According to hybrid DFT (HSE06), Ta7Fe (space group Im-3m) has a formation energy of 0.18 eV/atom.
According to DFT (r2SCAN), LaCeSe2F2 (space group P4mm) has a formation energy of -3.29 eV/atom.